Simulation summary

## K2MnS2 (Ibam), temperature: 300 K
r²SCAN+rVV10 results
median free path (heat carriers): 14 nm
median speed (heat carriers): 2.1 km/s
median lifetime (heat carriers): 5.4 ps

## TbSb3S6 (P2_1/m)
r²SCAN+rVV10 shifted to the HSE06 gap results
remark: 4f levels left out
calculated onset above band gap: 0.48 eV
onset of direct absorption at 10 per μm: 2.61 eV
direct absorption at 589 nm: 1.7 per μm
efficiency of an ideal solar cell 0.5 μm thick by direct absorption: 19.4 %

## FePdAu (Cmcm)
r2SCAN meta-GGA results
mean Bader basin volume (Fe): 11.2 Å³
mean Bader basin volume (Pd): 16.1 Å³
mean Bader basin volume (Au): 17.8 Å³

## NdBi2O4I (P4/mmm), Zr_{Nd}
HSE06 hybrid DFT results
remark: further charges may be stable; 4f levels left out
transition level above valence band (+1/0): 2.04 eV
transition level below conduction band (+1/0): 0.00 eV